Computed values

Formula, Theory, r2SCAN mean-field band gap underlying one-shot GW [eV]
alumotantite (AlTaO4), derived from DFT (r²SCAN), 3.90